Computed values

When hexagonal Li2AcPd3 [P6/mmm] is calculated with DFT (r2SCAN), the cell volume is 106.8 Å³, the number of atoms in the cell is 6 and the volume per atom is 17.80 Å³.